With DFT (r2SCAN), we obtain for CaHfP4Y2 (space group P2/m, #10) an E_form of -1.60 eV atom⁻¹. With DFT (r2SCAN), we obtain for GaNi3Pt2 (space group Cmmm, #65) an E_form of -0.29 eV atom⁻¹. Calculations on CaMnO4Sr (space group I4mm, #107) with DFT (r2SCAN) yield an E_form of -2.78 eV atom⁻¹. With r²SCAN+SOC, we obtain for CuMgPtTi (space group F-43m, #216) an E_form of -0.56 eV atom⁻¹. Calculations on CaNbO6SrTi (space group F-43m, #216) with r²SCAN+U yield an E_form of -3.28 eV atom⁻¹. Calculations on Sr2CaPuO6 (space group P21/c) with r²SCAN+U yield an E_form of -3.13 eV atom⁻¹. With r²SCAN+rVV10, we obtain for Cl3InK (space group R-3, #148) an E_form of -1.71 eV atom⁻¹. Calculations on Hf2SSe7Ti2 (space group P3m1, #156) with r²SCAN+rVV10 (remark: doubtful: it includes the strain energy of another functional's geometry) yield an E_form of -1.46 eV atom⁻¹. With DFT (r2SCAN), we obtain for Ag9Ge2NO11 (space group P1, #1) an E_form of -0.62 eV atom⁻¹. Calculations on Au3Bi4Lu3 (space group I-43d, #220) with DFT (r2SCAN) yield an E_form of -0.60 eV atom⁻¹. With r²SCAN+rVV10, we obtain for La4ZnSe3 (space group I4/mmm) an E_form of -1.77 eV atom⁻¹. With DFT (r2SCAN), we obtain for AgBPt (space group R-3m, #166) an E_form of -0.11 eV atom⁻¹. Calculations on CoPtCu (space group P4/nmm) with r²SCAN-L yield an E_form of -0.06 eV atom⁻¹. With DFT (r2SCAN), we obtain for Sc3S4 (space group Cmmm) an E_form of -2.21 eV atom⁻¹. With DFT (r2SCAN), we obtain for Hf2TiSiGe (space group Pmc21) an E_form of -0.79 eV atom⁻¹. With r²SCAN+rVV10, we obtain for AgInMg2Te4 (space group I-4, #82) an E_form of -0.67 eV atom⁻¹. With DFT (r2SCAN), we obtain for LuNaO8Pd6 (space group Pm-3, #200) an E_form of -1.25 eV atom⁻¹. Calculations on chromium(III) sulfate (space group P21/c, #14) with r²SCAN+U yield an E_form of -1.79 eV atom⁻¹. In the lab, Cr2(SO4)3 (R-3) shows a formation enthalpy of -695.7 kcal/mol (298 K). With DFT (r2SCAN), we obtain for Hf3MgN6Sc2 (space group C2/m, #12) an E_form of -1.96 eV atom⁻¹. Calculations on V5Cr5P6 (space group Amm2) with DFT (r2SCAN) yield an E_form of -0.59 eV atom⁻¹. With r²SCAN+rVV10, we obtain for Cr2Se2S (space group P-1) an E_form of -0.90 eV atom⁻¹. With revTPSS, we obtain for Pd5SeY (space group P4/mmm, #123) an E_form of -0.55 eV atom⁻¹. With DFT (r2SCAN), we obtain for B19 PtTi an E_form of -1.00 eV atom⁻¹. Calculations on FeGaLa (space group C2/m, #12) with DFT (r2SCAN) yield an E_form of -0.28 eV atom⁻¹. Calculations on Sr4CrTaO8 (space group Cmmm) with r²SCAN+U yield an E_form of -3.18 eV atom⁻¹. With WC, we obtain for Pb4Zn2Se5Te (space group P3m1) (remark: doubtful: it includes the strain energy of another functional's geometry) an E_form of -0.35 eV atom⁻¹. With r²SCAN+D3(BJ), we obtain for AlGaSn2Te2 (space group P2/m, #10) an E_form of -0.23 eV atom⁻¹. With DFT (PBEsol), we obtain for monoclinic bismuth manganite (space group C2/c, #15) an E_form of -1.45 eV atom⁻¹. With DFT (PBEsol), we obtain for SrAg2SiS4 (space group I222) an E_form of -0.90 eV atom⁻¹. With N12, we obtain for ZnO (space group I4/m) (remark: doubtful: it includes the strain energy of another functional's geometry) an E_form of -1.38 eV atom⁻¹. As measured, ZnO (wurtzite, P63mc) has a formation enthalpy of -83.2 kcal/mol. With DFT (r2SCAN), we obtain for HfLu3N4 (space group Cmmm, #65) an E_form of -2.07 eV atom⁻¹. With r²SCAN+rVV10, we obtain for AgCl6RbTc (space group P-31c, #163) an E_form of -1.26 eV atom⁻¹.